Calculated properties

Experimentally, SnS2 (P-3m1) has a formation enthalpy of -40 kcal/mol, or -0.578 eV/atom (298 K). r2SCAN+rVV10 gives SnS2 (stannic sulfide) (#43) a ΔH_f of -0.40 eV/atom.